Simulation summary

* β-PbF2: HSE06+D3 TO phonon wavenumber at the Brillouin zone centre 104 1/cm; vs lab value: zone-centre TO phonon 102 cm⁻¹ (fluorite, infrared-active F1u mode)
* fluorite CaF2: BLYP TO phonon wavenumber at the Brillouin zone centre 224 1/cm; vs lab value: zone-centre TO phonon 257 cm⁻¹ (infrared-active mode)